Simulation summary

Q: What does r²SCAN+rVV10 give for a Sn (101) [I4$_{1}$/amd]/V$_{3}$B$_{4}$ (001) [Immm] stack, coincidence cell 3?
A: The work of separation is 3.21 J/m², the shortest distance across is 2.65 Å and the contact potential is 0.0227 eV.

Q: What does r²SCAN+rVV10 give for AgMg(110) on ThO2(111) (fluorite structure) (remark: this method failed a lab check: a work of adhesion's change between two substrates)?
A: The work of separation is 0.890 J/m², the work of adhesion (at most twice the metal's surface energy) is 0.894 J/m² and the contact angle is 100 degrees.

Task: estimate the r²SCAN+rVV10 result for a PbSe (111) [Fm$\bar{3}$m]/Bi$_{2}$Se$_{3}$ (0001) [R$\bar{3}$m] stack.
Answer: work of separation 0.341 J/m² and shortest distance across 3.39 Å

Q: What does r²SCAN+rVV10 give for a Pt$_{3}$Ge (101) [I4/mcm]/RbF (100) [Fm$\bar{3}$m] stack (remark: this method failed a lab check: work of separation)?
A: The work of separation is 0.504 J/m².

Q: What does r²SCAN+rVV10 give for TiN(001) on BP(110) (zinc blende structure) (remark: this method failed its lab check)?
A: The work of separation is 1.29 J/m², the work of adhesion (at most twice the metal's surface energy) is 1.29 J/m² and the contact angle is 106 degrees.

Task: estimate the r²SCAN+rVV10 result for a LiF (100) [Fm$\bar{3}$m]/Cu$_{2}$CdGeSe$_{4}$ (001) [I$\bar{4}$2m] stack.
Answer: work of separation 0.285 J/m², shortest distance across 2.44 Å and interface dipole -0.628 eV

Q: What does r²SCAN+rVV10 give for an AlGaAs$_{2}$ (112) [P$\bar{4}$m2] [zincblende (110)]/AlGaN$_{2}$ (100) [Pmc2$_{1}$] [wurtzite (11-20)] stack?
A: The work of separation is 1.34 J/m², the shortest distance across is 1.88 Å and the interface dipole is 0.105 eV.

Q: What does r²SCAN+rVV10 give for a PrB$_{6}$ (111) [Pm$\bar{3}$m]/TiN (100) [Fm$\bar{3}$m] stack?
A: The work of separation is 1.16 J/m², the shortest distance across is 1.60 Å and the contact potential is 1.21 eV.

Task: estimate the r²SCAN+rVV10 result for Pb (001) on a HfO$_{2}$ (101) (tetragonal zirconia type) substrate (remark: this method failed a lab check: a work of adhesion's change between two substrates).
Answer: work of separation 0.42 J/m², work of adhesion (at most twice the metal's surface energy) 0.42 J/m² and contact angle 96 degrees

Task: estimate the r²SCAN+rVV10 result for a GaN (110) [F$\bar{4}$3m]/MgSc$_{2}$S$_{4}$ (110) [Fd$\bar{3}$m] stack.
Answer: work of separation 1.08 J/m², shortest distance across 2.01 Å and interface dipole -0.02 eV

Q: What does r²SCAN+rVV10 give for a ZrO$_{2}$ (11$\bar{1}$) [P2$_{1}$/c]/BiO$_{2}$ (11$\bar{1}$) [C2/c] stack?
A: The work of separation is 0.903 J/m², the shortest distance across is 2.11 Å and the interface dipole is 0.570 eV.

Q: What does r²SCAN+rVV10 give for Ru (0001) on a BaO-terminated cubic perovskite-type BaZrO$_{3}$ (001) substrate (remark: this method failed a lab check: a work of adhesion's change between two substrates)?
A: The work of separation is 0.82 J/m², the work of adhesion (at most twice the metal's surface energy) is 0.82 J/m² and the contact angle is 138 degrees.

Task: estimate the r²SCAN+rVV10 result for a LaGa$_{2}$ (0001) [P6/mmm]/W (110) [Im$\bar{3}$m] stack.
Answer: work of separation 3.72 J/m², shortest distance across 2.64 Å and contact potential -0.738 eV

Task: estimate the r²SCAN+rVV10 result for P6/mmm ZrB2(11-20) on Fm-3m Cu(100), fit 2.
Answer: work of separation 3.66 J/m², shortest distance across 2.13 Å and contact potential -0.640 eV

Task: estimate the r²SCAN+rVV10 result for a LaAsTe (001) [Pnma]/BaTiO$_{3}$ (100) [Amm2] stack.
Answer: work of separation 1.53 J/m², shortest distance across 2.48 Å and interface dipole -0.03 eV

Task: estimate the r²SCAN+rVV10 result for a MgF$_{2}$ (110) [P4$_{2}$/mnm]/HgF$_{2}$ (111) [Fm$\bar{3}$m] stack.
Answer: work of separation 0.974 J/m², shortest distance across 1.90 Å and interface dipole 0.598 eV

Task: estimate the r²SCAN+rVV10 result for P42/mnm RuO2(101) on Pmc21 InGaN2(110) [wurtzite (10-10)] (remark: this method failed a lab check: work of separation).
Answer: work of separation 1.29 J/m²

Task: estimate the r²SCAN+rVV10 result for a Pt (111) [Fm$\bar{3}$m]/Sr (0001) [P6$_{3}$/mmc] stack.
Answer: work of separation 3.25 J/m², shortest distance across 2.78 Å and contact potential 3.03 eV

Q: What does r²SCAN+rVV10 give for a Ni$_{3}$P (100) [I$\bar{4}$]/GeO$_{2}$ (100) [P4$_{2}$/mnm] stack (remark: this method failed a lab check: work of separation)?
A: The work of separation is 1.33 J/m².

Task: estimate the r²SCAN+rVV10 result for Im-3m Ta(110) on Fm-3m MgSe(100) (remark: this method failed a lab check: work of separation).
Answer: work of separation 1.51 J/m²

Q: What does r²SCAN+rVV10 give for an Al (111) [Fm$\bar{3}$m]/Zr$_{2}$N$_{2}$S (0001) [P6$_{3}$/mmc] stack (remark: this method failed a lab check: work of separation)?
A: The work of separation is 1.27 J/m².

Task: estimate the r²SCAN+rVV10 result for a VN (100) [Fm$\bar{3}$m]/YSi$_{2}$ (001) [I4$_{1}$/amd] stack.
Answer: work of separation 1.39 J/m², shortest distance across 2.06 Å and contact potential -0.69 eV

Task: estimate the r²SCAN+rVV10 result for an YMg (100) [Pm$\bar{3}$m]/CaMoO$_{4}$ (001) [I4$_{1}$/a] stack (remark: this method failed a lab check: work of separation).
Answer: work of separation 3.31 J/m²

Q: What does r²SCAN+rVV10 give for Fm-3m Ag(111) on Pnma Sr2Sn(100) (remark: this method failed a lab check: work of separation)?
A: The work of separation is 1.04 J/m².